compound; symmetry; method; volume-normalised absorption cross-section of a small spherical particle in water over 400–700 nm [μm²/μm³]; volume-normalised absorption cross-section of a small spherical particle in water over 700–1350 nm [μm²/μm³]
Ca₂Au₂Ga; Immm, No. 71; r²SCAN; 33; 4.8